First-principles data

- D022 NbAl3 (I4/mmm): HSE06 + spin-orbit coupling undoped Seebeck coefficient with scattering by density of states (300 K) -53 μV/K, undoped Seebeck coefficient with scattering by density of states (600 K) -59 μV/K, undoped Seebeck coefficient with scattering by density of states (900 K) -58 μV/K
- orthorhombic S5 Sn1 Tb2 (Pbam): DFT-HSE06 undoped Seebeck coefficient with scattering by density of states (600 K) -775 μV/K, undoped Seebeck coefficient with scattering by density of states (900 K) -518 μV/K